First-principles data

## In2Nb6VCl18 (space group #148)
r2SCAN+U results
magnetic moment: 3.00 μB/formula unit

## LiMg5In4 (space group #2)
DFT-r2SCAN results
magnetic moment: 0.00 μB/formula unit

## SrIr2O5 (space group #2)
r2SCAN+rVV10 results
net moment per formula unit: 0.00 μB

## Zr2NCl2 (space group P-3m1)
r2SCAN+rVV10 results
net magnetic moment per f.u.: 0.00 μ_B